Calculated properties

According to r²SCAN, VCuSn4 in P4/mcc, no. 124 has a (ρλ)_max (worst transport axis) of 23.8 ×10⁻¹⁶ Ω m².
At the r²SCAN level, Mg2AgSn in P4/mmm, no. 123 shows a (ρλ)_max (worst transport axis) of 9.96 ×10⁻¹⁶ Ω m².
According to r²SCAN, Mg2Rh3Ga5 in C2/c, no. 15 has a (ρλ)_max (worst transport axis) of 35.4 ×10⁻¹⁶ Ω m².
At the r²SCAN level, Fe3Pt12Cu in P4/mmm, no. 123 shows a (ρλ)_max (worst transport axis) of 12.5 ×10⁻¹⁶ Ω m² and a current spin polarization of 39 %.
At the r²SCAN level, HfNi2Ga5 in I4/mmm, no. 139 shows a (ρλ)_max (worst transport axis) of 24.6 ×10⁻¹⁶ Ω m².
According to r²SCAN, SrNiAl3 in Pnma has a (ρλ)_max (worst transport axis) of 30.6 ×10⁻¹⁶ Ω m².
According to r²SCAN, Sc2MnZn6 in P-3m1, no. 164 has a (ρλ)_max (worst transport axis) of 27.2 ×10⁻¹⁶ Ω m².
According to r²SCAN, CrMn2Rh9 in P4/mmm has a (ρλ)_max (worst transport axis) of 17.0 ×10⁻¹⁶ Ω m² and a current spin polarization of -7 %.
At the r²SCAN level, La3Pt7Cu2 in R-3m shows a (ρλ)_max (worst transport axis) of 22.7 ×10⁻¹⁶ Ω m².
At the r²SCAN level, Sr2Ag4Zn3Al in P-4m2, no. 115 shows a (ρλ)_max (worst transport axis) of 23.1 ×10⁻¹⁶ Ω m².
According to r²SCAN, Y5Pd2Au in I4/mcm, no. 140 has a (ρλ)_max (worst transport axis) of 29.7 ×10⁻¹⁶ Ω m² and a current spin polarization of -2 %.
At the r²SCAN level, Ca2ZrPt3Si4 in P-4m2, no. 115 shows a (ρλ)_max (worst transport axis) of 66.3 ×10⁻¹⁶ Ω m².